{"compound": "CsEuHgSe3", "space_group": "Cmcm", "method": "r²SCAN+rVV10", "N(E_F) with SOC [per eV per atom]": 0.51}
{"compound": "Zr3(AsO4)4(O2)2", "space_group": "P-1", "method": "r2SCAN meta-GGA", "V/N [Å³ per atom]": 16.1}
{"compound": "Sc3Ir3GaGe2", "space_group": "P-62m", "method": "r2SCAN meta-GGA", "volumetric mass density [g cm⁻³]": 10.44, "signed distance to the hull of all other phases (positive above) [meV atom⁻¹]": -23, "cohesive energy E_c [eV atom⁻¹]": 5.92, "density of states at the Fermi level [per eV per atom]": 0.33}
{"compound": "Sr4As2O", "space_group": "I4/mmm", "method": "HSE06 with spin–orbit coupling", "electrical conductivity per relaxation time σ/τ of the undoped material at 900 K [×10¹⁸ per Ω m s]": 0.00011}